| compound | space group | functional | remark | result |
|---|---|---|---|---|
| Eu1 Po1 | Fm-3m | HSE | - | computed minimum direct energy gap 1.49 eV |
| Si(111) covered by FeF2(001) | - | r²SCAN+rVV10 | - | minimum atom–atom distance between film and substrate 1.64 Å |
| CdTe(110) covered by Yb(110) | - | r²SCAN+rVV10 | this method failed a lab check: work of separation | interfacial work of separation 1.84 J m⁻² |
| LiCa4Ga3N6 | Im-3m | r²SCAN | - | lowest ω_opt(Γ) (< 0 if imaginary) -137.1 cm-1 |
| BaVTeO6 | P-31c | r²SCAN | - | rms thermal displacement of Ba atoms parallel to c at 298 K 0.081 Å; r.m.s. amplitude of thermal vibration of Ba transverse to the c-axis at T = 298 K 0.108 Å; rms thermal displacement of V atoms parallel to c at 298 K 0.092 Å; r.m.s. amplitude of thermal vibration of V transverse to the c-axis at T = 298 K 0.073 Å; rms thermal displacement of Te atoms parallel to c at 298 K 0.084 Å; r.m.s. amplitude of thermal vibration of Te transverse to the c-axis at T = 298 K 0.068 Å |
| Hf1 Hg1 N2 | R-3m | PET-OMat-S (machine-learned potential) | - | bulk elastic modulus 149 GPa |
| Ca2 O7 Os2 | P3121 | r²SCAN | - | bulk elastic modulus 155 GPa |
| GeSi4C5 | I-4m2 | r²SCAN0 | - | computed VBM–CBM gap 3.15 eV |
| Co4 Ta1 Ti3 | R-3m | r²SCAN | - | ε_1 at 633 nm 12; dielectric loss factor ε″ at 633 nm wavelength 18 |
| Gd2O3(110) covered by TaB(111) | - | r²SCAN+rVV10 | - | minimum atom–atom distance between film and substrate 2.06 Å; interface dipole Δ 2.49 eV |
| Sr5Al2Bi6 | Pbam | r²SCAN+rVV10 | - | aluminum 3p occupation number per atom 2.0; bismuth 6s occupation number per atom 1.7; occupied Bi 6s band center relative to the valence band maximum -10.69 eV; bismuth 6p occupation number per atom 4.3; occupied Bi 6p band center relative to the valence band maximum -2.01 eV |
| Al3 As3 In1 P1 | Pmm2 | LDA | - | cell volume per atom 22.9 A^3/atom |